K3TlCo2F9 (P-3m1) by r2SCAN+U → E_f -2.54 eV atom⁻¹
Ni₂Ti₄O (R3m, no. 160) by r2SCAN → E_f -1.10 eV atom⁻¹